Calculated properties

With r2SCAN, we obtain for WRe4OsC3 (P63mc) a calculated density of 18.42 g/cm³, an energy relative to competing phases of 26 meV per atom, an E$_{coh}$ per atom of 7.76 eV/atom and a DOS(E$_{F}$) of 0.24 per eV per atom.

With r2SCAN+rVV10, we obtain for SnO$_{2}$–In$_{2}$O$_{3}$–SiO$_{2}$–Ga$_{2}$O$_{3}$ glass (46.5 mol% SnO$_{2}$, 17 mol% In$_{2}$O$_{3}$, 27.7 mol% SiO$_{2}$, 8.8 mol% Ga$_{2}$O$_{3}$) (remark: a learned potential made the glass) a mass density (ρ) of 5.55 g/cm³.

Calculations on La$_{3}$MoO$_{6}$ (C2/m) with r2SCAN yield a calculated density of 6.17 g/cm³, an energy relative to competing phases of 49 meV per atom and an E$_{coh}$ per atom of 6.69 eV/atom.

Calculations on MgZnBeS$_{3}$ (Pmn2$_{1}$) with r2SCAN+rVV10 yield a calculated density of 3.15 g/cm³, an energy relative to competing phases of 54 meV per atom and an E$_{coh}$ per atom of 4.02 eV/atom.

With r2SCAN, we obtain for Mn$_{3}$As$_{2}$ (C2/m) a calculated density of 6.12 g/cm³.

Calculations on NeMo12N9 (Imm2) (no spin) with r2SCAN yield a calculated density of 8.75 g/cm³, an E$_{coh}$ per atom of 5.07 eV/atom and a DOS(E$_{F}$) of 0.281 per eV per atom.

With r2SCAN, we obtain for non-crystalline Fe$_{57}$Zr$_{17}$P$_{15}$Hf$_{11}$ (remark: a learned potential made the glass) a mass density (ρ) of 8.085 g/cm³, a mean coordination number (MCN) of 12.145, an average bond length of 2.743 Å and an energy of formation of -0.278 eV/atom.

With r2SCAN+rVV10, we obtain for ErZrSbO5 (P21/c) a calculated density of 7.14 g/cm³ and an energy relative to competing phases of 61 meV per atom.